Crystal & Space group & Theory & Result & measured \\
\hline
monoclinic Li2Co2P3O11 & Cm & r²SCAN+U & density 3.44 g/cm³ & - \\
rhombohedral Mg2BaLi2Si2 & R-3m & r²SCAN+rVV10 & density 2.72 g/cm³; energy above competing phases -5 meV/atom; cohesive energy 3.05 eV/atom; states at Fermi level 0.07 per eV per atom & - \\
cubic OsTe2 & Pa-3 & r²SCAN+rVV10 & density 11.19 g/cm³; energy above competing phases -150 meV/atom; cohesive energy 4.68 eV/atom; states at Fermi level 0.02 per eV per atom & - \\
PoTe & Fm-3m & r²SCAN+rVV10 & density 8.18 g/cm³; energy above competing phases 35 meV/atom; cohesive energy 2.45 eV/atom; states at Fermi level 0.55 per eV per atom & - \\
tetragonal CdBaSbF & P4/nmm & r²SCAN+rVV10 & density 6.36 g/cm³; energy above competing phases -37 meV/atom; cohesive energy 3.86 eV/atom & - \\
cubic Pd3AgO4 & Pm-3n & PBEsol & density 8.79 g/cm³; states at Fermi level 0.84 per eV per atom & - \\
FeCN2 & P63/mmc & PBE & density 3.92 g/cm³; energy above competing phases 286 meV/atom; cohesive energy 5.61 eV/atom; states at Fermi level 0.45 per eV per atom & - \\
G-phase Ni16Zr6Ge7 & - & r2SCAN & density 8.56 g/cm³; energy above competing phases -29 meV/atom; cohesive energy 5.28 eV/atom; states at Fermi level 0.58 per eV per atom & - \\
rhombohedral ThNF & R-3m & r²SCAN+rVV10 & density 9.28 g/cm³; energy above competing phases 43 meV/atom; cohesive energy 7.15 eV/atom & - \\
TcMnAs & Pnma & r2SCAN & density 8.16 g/cm³; cohesive energy 4.36 eV/atom; states at Fermi level 0.37 per eV per atom & - \\
trigonal PdO2 & P-3m1 & vdW-DF-cx & density 6.68 g/cm³; energy above competing phases 12 meV/atom & PdO2 (rutile, P42/mnm): density 7.44 g/cm³ (powder, pycnometric) \\
trigonal Al3TiCo & P3m1 & PBEsol & density 4.033 g/cm³; mean distance to the nearest neighbour 2.512 Å; lattice constant a 4.114 Å; lattice constant c 5.273 Å; mean distance from the Ti site to its 11 nearest neighbours 2.695 Å & - \\
monoclinic CuPbF4 & C2/c & r²SCAN+rVV10 & density 6.91 g/cm³; energy above competing phases 11 meV/atom; cohesive energy 4.03 eV/atom & - \\
CuNb2Te4 & P-3m1 & r²SCAN+D4 & density 7.46 g/cm³; states at Fermi level 0.593 per eV per atom & - \\
tetragonal SnCsI3 & - & r2SCAN & density 4.42 g/cm³; energy above competing phases 9 meV/atom; cohesive energy 2.60 eV/atom & - \\
tetragonal CdNa2SiS4 & I-4 & r2SCAN & density 2.71 g/cm³; energy above competing phases 20 meV/atom; cohesive energy 3.54 eV/atom & - \\
BaPd2Pb3 & P6/mmm & r2SCAN & density 9.96 g/cm³; energy above competing phases 123 meV/atom; cohesive energy 3.52 eV/atom; states at Fermi level 0.53 per eV per atom & - \\
NaBiW2O8 & I-4 & r²SCAN+rVV10 & density 7.75 g/cm³; energy above competing phases -13 meV/atom; cohesive energy 5.80 eV/atom & - \\
tetragonal Mn2ON & P4/mmm & r2SCAN & density 5.79 g/cm³; energy above competing phases 66 meV/atom; cohesive energy 4.70 eV/atom; states at Fermi level 0.29 per eV per atom & - \\
tetragonal AuCe4N4Br3 & P4mm & r2SCAN & density 7.18 g/cm³; cohesive energy 5.27 eV/atom & - \\
LiH2AsO4 & Fdd2 & r²SCAN+rVV10 & density 2.92 g/cm³; energy above competing phases 53 meV/atom; cohesive energy 4.05 eV/atom & - \\
orthorhombic Co2LiO4 & Imma & r²SCAN+U & density 4.95 g/cm³; energy above competing phases 9 meV/atom & - \\
Na2W3O10 & I4/mmm & r2SCAN & density 6.90 g/cm³; energy above competing phases 70 meV/atom; cohesive energy 5.90 eV/atom & - \\
hexagonal CoHf6Te2 & P-62m & r²SCAN+rVV10 & density 12.73 g/cm³; energy above competing phases -14 meV/atom; cohesive energy 6.07 eV/atom; states at Fermi level 0.49 per eV per atom & - \\